Calculated properties

With DFT (r2SCAN), we obtain for beta-Mg17Al12 an ε_1 at 633 nm of -39 and an ε_2 at 633 nm of 27.
With DFT (r2SCAN), we obtain for intermetallic Ti6Ni5Ga (space group P-1) a G-modulus of 48.0 GPa, a Young's modulus of elasticity of 131 GPa, a Poisson's ratio (μ) of 0.36, a ρ of 6.53 g/cc, a modulus of hydrostatic compression of 156 GPa and a universal anisotropy index A^U of 0.24.
With r2SCAN+rVV10, we obtain for the (001) face of Ag2Al2Te3Se (space group C2) (terminated by Te over Al, from the bulk band edges) a surface IP of 5.56 eV.
Calculations on Y2BiNiO6 (yttrium bismuth nickel oxide) (space group P21) with r2SCAN+U+rVV10 yield a computed E_gap of 1.62 eV.